AlGaMgTeSe₃ in P1, conduction electrons by r2SCAN + SOC => Seebeck coefficient at 600 K (doping 1e+18 per cm³) -535 μV/K, Seebeck coefficient at 600 K (doping 1e+19 per cm³) -341 μV/K, Seebeck coefficient at 600 K (doping 1e+20 per cm³) -172 μV/K, Seebeck coefficient at 600 K (doping 1e+21 per cm³) -67 μV/K